1. GaAg3Ba3 (C2/m, monoclinic): r²SCAN energy above hull 47 meV/atom, cohesive energy 2.80 eV/atom, states at Fermi level 0.66 per eV per atom, unenhanced Sommerfeld coefficient 10.92 mJ/(mol K²), density 5.79 g/cm³